Simulation summary

intermetallic LiRhIn$_4$ in #140 was studied in r2SCAN+rVV10, where its magnetic moment equals 0.00 μB per formula unit.
Li$_2$NiB$_2$ (lithium nickel boride) in #127 was studied in GGA-PBEsol, where its magnetic moment per formula unit equals 0.00 μB.